First-principles data

When yttrium borohydride in P-43m is calculated with r2SCAN+rVV10, the calculated smallest direct gap is 4.60 eV. When TlCu2Br3 in Cmcm is calculated with r2SCAN+rVV10, the calculated smallest direct gap is 2.18 eV. When Ag2ZnCl4 in P21/m is calculated with HSE06, the calculated smallest direct gap is 3.11 eV. We ran HSE06 on S2O7I6Cl4 in P1 and found that its calculated smallest direct gap is 2.41 eV.